{"formula": "CsMnCl4", "sg": "C2/m", "xc": "r2SCAN+U+rVV10", "hole band mass in a direction inclined at 7° to [100] [mₑ]": 4.2, "hole eff. mass (b direction) [mₑ]": 15, "hole effective mass at 7° from the c* axis [mₑ]": 27}
{"formula": "N₅Sc₄Ti", "sg": "No. 139", "xc": "DFT (r2SCAN)", "superconducting Tc (mu* = 0.10) [K]": 1.4, "superconducting Tc (mu* = 0.16) [K]": 0.18}
{"formula": "SrCo(SeO4)2", "sg": "R-3", "xc": "r2SCAN+U", "specific heat capacity at constant volume cV (T = 298 K) [kJ/(kg K)]": 0.513}
{"formula": "Ni₂RuY₆", "sg": "No. 71", "xc": "DFT (r2SCAN)", "yttrium 4d occupation number per atom": 2.1, "occupied Y 4d band centre relative to EF [eV]": -1.52, "nickel 3d occupation number per atom": 8.9, "occupied Ni 3d band centre relative to EF [eV]": -2.01, "ruthenium 4d occupation number per atom": 7.5, "occupied Ru 4d band centre relative to EF [eV]": -1.66}
{"formula": "Al₂InN₃", "sg": "No. 119", "case": "(001) plane strained biaxially by +0.5%", "xc": "DFT (r2SCAN)", "lattice strain Δd/d0 of the (001) planes [%]": -0.603}
{"formula": "AgGaTe₄Zn₂", "sg": "No. 121", "xc": "r2SCAN+rVV10", "hull distance [meV/atom]": 5, "cohesive energy Ec [eV per atom]": 2.86, "theoretical density [g/cm^3]": 5.84, "DFT+SOC formation energy [eV per atom]": -0.404}
{"formula": "Li₃P₇", "sg": "No. 19", "xc": "DFT (r2SCAN)", "k²_max (thickness-shear mode) [%]": 1.3, "thin-film piezo coefficient e31f (max.) [C m⁻²]": 0.14, "energy-harvesting figure of merit FOM_max [GPa]": 0.23}
{"formula": "BaCuMg", "sg": "No. 189", "xc": "DFT (r2SCAN)", "plasma frequency [eV]": 3.02, "Fermi velocity vF (rms) [×10⁵ m/s]": 3.64, "λ × ρ0 [×10⁻¹⁶ Ω m²]": 22.0, "lowest plasma frequency ωp [eV]": 2.72, "max. plasma freq. [eV]": 3.54, "resistivity × MFP along the best axis [×10⁻¹⁶ Ω m²]": 16.8}